Computed values

When ordered Hf0.5Ti0.5C (space group #123) is calculated with PET-OMAD-S (machine-learned potential), the lowest zone-center optical phonon frequency (negative if imaginary) is 207.8 1/cm, the average linear CTE at room temperature is 7.125 ppm/°C, the linear thermal expansivity normal to the c-axis at room temperature is 7.058 ppm/°C, the CTE ∥ c at room temperature is 7.259 ppm/°C, the average Grüneisen parameter at room temperature is 1.922 and the constant-pressure heat capacity (Cp) at room temperature is 37.60 J/(mol K).

We ran DFT-r2SCAN on ordered In0.25Ga0.75P0.5Sb0.5 (space group #115) and found that its lowest zone-center optical phonon frequency (negative if imaginary) is 42.40 1/cm, its average linear CTE at room temperature is 6.114 ppm/°C, its average Grüneisen parameter at room temperature is 0.775, its constant-pressure heat capacity (Cp) at room temperature is 46.42 J/(mol K) and its 298.15 K entropy is 67.34 J/(mol K).